Ni8Bi8SI (P4, No. 75) | r2SCAN+rVV10 | unit cell volume (18 atoms) 400.1 Å³
K2CdSnI6 (R3, No. 146) | DFT-PBEsol | unit cell volume (hexagonal axes) 1235 Å³ | number of atoms in the cell 30
Fe5(OH)3F7 (P1, No. 1) | r2SCAN+U | unit cell volume (Z = 1) 193.9 Å³
Y10Hf13N24 (P-3m1, No. 164) | DFT (r2SCAN) | unit cell volume 600.2 Å³ | number of atoms in the cell 47 | volume per atom 12.77 Å³
BaSnO2 (P4/nmm, No. 129) | vdW-DF-C09 | unit cell volume 152.7 Å³ | number of atoms in the cell 8 | volume per atom 19.09 Å³
CdSnPAs (R3m, No. 160) | DFT-PBEsol | unit cell volume (hexagonal axes) 320.1 Å³ | number of formula units Z 3
Pt4SiGe3 (I4mm, No. 107) | DFT-PBE | unit cell volume 256.8 Å³ | number of formula units Z 2
epsilon-TeI4 | hybrid DFT (HSE06) | unit cell volume 4050 Å³ | number of formula units Z 16